DFT results

La2YBiTe2 [C2]
functional: BEEF-vdW
volume of the conventional unit cell (Z = 2): 407.6 Å³
volume per atom: 33.96 Å³

Na$_{2}$CoTiF$_{8}$ [Cmmm]
functional: r2SCAN+U
volume of the conventional unit cell (Z = 2): 314.9 Å³

Hf4Ni7Ge6 [Im-3m]
functional: SevenNet-l3i5 (machine-learned potential)
volume of the conventional unit cell (34 atoms): 480.4 Å³
volume per atom: 14.13 Å³

K2Eu2OS2 [I4/mmm]
functional: PBE
volume of the conventional unit cell (Z = 2): 370.9 Å³

CaTi$_{2}$O$_{5}$ [Cmcm]
functional: r²SCAN
volume of the conventional unit cell (32 atoms): 374.4 Å³

YCdIn$_{2}$ [C2/m]
functional: r²SCAN
volume of the conventional unit cell (8 atoms): 191.5 Å³

Ca3SrTaNbO9 [P3m1]
functional: r²SCAN
volume of the conventional unit cell (15 atoms): 225.8 Å³
volume per atom: 15.06 Å³

La4O4S3 [Amm2]
functional: vdW-DF-cx
volume of the conventional unit cell: 428.3 Å³
number of atoms in the cell: 22

Nb$_{3}$VCN$_{3}$ [Pmm2]
functional: PET-OMat-S (machine-learned potential)
volume of the conventional unit cell: 85.37 Å³
number of formula units Z: 1

CrFePtPd [Pmm2]
functional: CHGNet 0.3.0 (machine-learned potential)
volume of the conventional unit cell: 54.78 Å³
number of formula units Z: 1

Ge$_{2}$MoO$_{6}$ [C2/c]
functional: r2SCAN+U
volume of the conventional unit cell (36 atoms): 475.9 Å³

VPd [Pnma]
functional: SevenNet-l3i5 (machine-learned potential)
volume of the conventional unit cell (Z = 8): 229.8 Å³